According to r2SCAN+U, AgCrF6 (R-3) has a magnetic moment per formula unit of 1.00 μB. At the DFT (LDA) level, CoNiSi (F-43m) (remark: another spin order may be lower) shows a magnetic moment per formula unit of 0.79 μB. According to r2SCAN+rVV10, CsPdBr3 (P21/c) has a magnetic moment per formula unit of 0.00 μB. According to TM, SrNi2O6 (P-31m) (remark: another spin order may be lower) has a magnetic moment per formula unit of 2.00 μB. According to DFT-PBE, GaSe (P-6m2) has a magnetic moment per formula unit of 0.00 μB. According to DFT-r2SCAN, LiFeSe2 (I41/amd) (remark: another spin order may be lower) has a magnetic moment per formula unit of 3.09 μB. According to LDA+U, BaSr5Ni2O8 (C2) (remark: another spin order may be lower) has a magnetic moment per formula unit of 4.0 μB. At the DFT-r2SCAN level, MgCoIn2 (Imm2) shows a magnetic moment per formula unit of 0.00 μB.